With r²SCAN shifted to the HSE06 gap, we obtain for rruffite (Ca2Cu(AsO4)2·2H2O) a threshold energy for direct absorption of 1 per micrometer of 4.56 eV, a calculated E_onset − Eg of 0.13 eV, a threshold energy for direct absorption of 10 per micrometer of 6.11 eV, a coefficient of direct absorption for 589 nm light of 0.00 per μm and an ideal solar cell efficiency for a 0.5 μm thick absorber with direct absorption only of 0.0 %.

With DFT-r2SCAN, we obtain for Ge4Ti3Y2 (P21/c, No. 14) a 4d-projected electron count per Y site in the occupied bands of 2.2, a mean energy of the filled yttrium 4d states measured from the Fermi level of -2.48 eV, a 3d-projected electron count per Ti site in the occupied bands of 2.9, a mean energy of the filled titanium 3d states measured from the Fermi level of -1.54 eV, a 4s-projected electron count per Ge site in the occupied bands of 1.4 and a mean energy of the filled germanium 4s states measured from the Fermi level of -8.82 eV.

Calculations on La2S4ScY (P2/m, No. 10) with DFT-r2SCAN yield an ε″ (interband, 0.5 eV) of 54, an ε″ (interband, 0.75 eV) of 11, an ε″ (interband, 1 eV) of 4.2, an ε″ (interband, 1.25 eV) of 2.7, an ε″ (interband, 1.5 eV) of 2.1 and an ε″ (interband, 2 eV) of 1.9.

With r²SCAN+rVV10, we obtain for amorphous C46Si46H8 at 2.660 g/cm³ (remark: a learned potential made the glass) a specific heat capacity in the harmonic approximation at 500 K of 1.05 J/g·K and a specific heat capacity in the harmonic approximation at 600 K of 1.12 J/g·K.

Calculations on PbBPO5 (P3121) with DFT-r2SCAN yield an electric field gradient Vzz at Pb of -15.1 ×10²¹ V/m², a Pb quadrupolar asymmetry parameter ηQ of 0.20, an electric field gradient Vzz at B of -0.80 ×10²¹ V/m², a B quadrupolar asymmetry parameter ηQ of 0.88, a magnitude of the B quadrupole coupling constant of 0.783 MHz and a position of the highest-frequency peak in the boron NQR spectrum of 0.440 MHz.

With HSE06 with spin–orbit coupling, we obtain for electrons in Sr2ScSbO6 (P21/c) a Seebeck coefficient S at T = 600 K and doping concentration 1e+18 cm⁻³ of -609 μV/K, a Seebeck coefficient S at T = 600 K and doping concentration 1e+19 cm⁻³ of -412 μV/K, a Seebeck coefficient S at T = 600 K and doping concentration 1e+20 cm⁻³ of -228 μV/K and a Seebeck coefficient S at T = 600 K and doping concentration 1e+21 cm⁻³ of -86 μV/K.

With DFT-r2SCAN, we obtain for Cr3Ga2V3 (R32, No. 155) a magnitude of the Cr quadrupole coupling constant of 4.74 MHz, a position of the highest-frequency peak in the chromium NQR spectrum of 2.56 MHz, an electric field gradient Vzz at Ga of 1.40 ×10²¹ V/m², a Ga quadrupolar asymmetry parameter ηQ of 0.00, a magnitude of the Ga quadrupole coupling constant of 5.79 MHz and a position of the highest-frequency peak in the gallium NQR spectrum of 2.89 MHz.

With DFT-HSE06, we obtain for WOCl4 (tungsten oxytetrachloride) (I4, No. 79) ((001) in-plane biaxial strain of -1%) a calculated smallest valence-to-conduction band gap at the same k-point of 2.615 eV.

With DFT-r2SCAN, we obtain for Nd2Ru3Ge5 (Ibam) a reflectivity (450 nm) of 41 %, a reflectivity (550 nm) of 45 %, a reflectivity (633 nm) of 45 % and a reflectivity (650 nm) of 45 %.

Calculations on Co3Sc2Zn (P63/mmc, No. 194) with DFT-r2SCAN yield an unscreened Drude plasma energy of 3.23 eV, a smallest principal value of unscreened ħω_p of 2.88 eV, a position of the lowest plasmon resonance of 13.86 eV, a localized surface plasmon resonance quality factor −ε1/ε2 at 633 nm of 0.22, a solar-weighted absorptance of an optically thick sample of 39 % and a VLT (10 nm film) of 21 %.

Calculations on Fe2O(SO4)2 (C2/m) with r²SCAN+U yield a magnetic moment of 0.00 μ_B/atom.

Calculations on As2NbNi9 (P4/mmm, No. 123) with DFT-r2SCAN yield a L* value of 81, a CIELAB red-green coordinate a* of 1, a yellowness (b*) of 2 and a CIELAB chroma C* of 2.

Calculations on Br substituting for O (2-fold site) in Ba5O14V5 (P-3m1, No. 164) (site fraction 1/14) with DFT-r2SCAN (remark: doubtful: the run may have ended in a false, metastable or unconverged electronic or spin state) yield a DOS near EF (about ±0.4 eV) of 0.264 states/eV per atom and a spin polarization near the Fermi level of 94.84 %.

Calculations on RuB2 on AlGaSb2(001) with r²SCAN with HSE06 band edges (remark: this method failed its lab check) yield a Schottky barrier to the conduction band of 0.39 eV and a Schottky barrier to the valence band of 0.45 eV.

Calculations on IO4P (C2/c, No. 15) with r²SCAN shifted to the HSE06 gap yield a refractive index extrapolated to infinite wavelength of 1.95, an optical permittivity ε_opt of 3.82, a RI at 589 nm of 2.01, a long-wavelength birefringence of 0.431, an optical anisotropy Δn (589 nm) of 0.478 and an Abbe number Vd of 25.

With r²SCANh, we obtain for Ruddlesden–Popper Sr3V2O7 (I4/mmm) a calculated direct gap Eg^dir of 1.37 eV, a D_calc of 5.29 g/cc and a decomposition energy ΔEd (compound minus competing phases) of 1 meV/atom.

Calculations on Ag2BaGeS4 (110) (I-42m) on a Ge4As2Te7 (0001) (R-3m) substrate with r²SCAN+rVV10 yield a work of separation of 0.45 J/m^2, a shortest interfacial contact distance of 2.67 Å and an interface dipole (ID) of 0.33 eV.

With r²SCAN+rVV10, we obtain for C30H30CoN4O10 (P-1) an E_above_hull of 310 meV/atom, a cohesive energy (E_coh) of 4.91 eV atom⁻¹ and a D_calc of 1.61 g/cc.

Calculations on interstitial Cu in chalcopyrite CuInSe2 (I-42d) with r²SCAN with HSE06 band edges yield a transition level ε(0/1+) measured from the VBM of 0.75 eV and a donor ionization energy (0/1+) of 0.01 eV.

Calculations on IrPtVZn (P4mm, No. 99) with r²SCAN with spin–orbit coupling yield an orbital moment of V for c-axis magnetisation of 0.053 μB, an orbital moment of Pt for c-axis magnetisation of 0.009 μB and a platinum orbital moment m_orb for S ∥ a of 0.012 μB.

With DFT-r2SCAN, we obtain for MoP2 (molybdenum diphosphide) (Cmc21, No. 36) an ω_max of 544 cm^-1, a DOS-weighted average phonon frequency ωav of 302 cm^-1, a Debye temperature from the mean phonon frequency of 579 K, a widest phononic band gap of 58 cm^-1, a phonon zero-point energy EZP of 56.2 meV/atom and a specific heat cv at 298 K of 0.394 J/g·K.

Calculations on CuInLa2Se5 (Pnma, No. 62) with DFT-r2SCAN yield a 44 component of the elastic stiffness tensor in Voigt notation of 30.7 GPa, a 55 component of the elastic stiffness tensor in Voigt notation of 25.1 GPa and a 66 component of the elastic stiffness tensor in Voigt notation of 34.3 GPa.

Calculations on Cl6PdTl (C2/m, No. 12) with r²SCAN+rVV10 shifted to the HSE06 gap yield a refractive index at 589 nm for light polarized along b of 2.61, a 589 nm refractive index for polarization 52° off the c-axis of 2.91 and a RI at 589 nm (vibration direction 34° from a) of 4.85.

With r²SCAN with spin–orbit coupling, we obtain for n-type carriers in Hf7O16Sr2 (R-3, No. 148) a Seebeck coefficient S at T = 300 K and doping concentration 1e+18 cm⁻³ of -689 μV/K, a Seebeck coefficient S at T = 300 K and doping concentration 1e+19 cm⁻³ of -490 μV/K, a Seebeck coefficient S at T = 300 K and doping concentration 1e+20 cm⁻³ of -292 μV/K and a Seebeck coefficient S at T = 300 K and doping concentration 1e+21 cm⁻³ of -100 μV/K.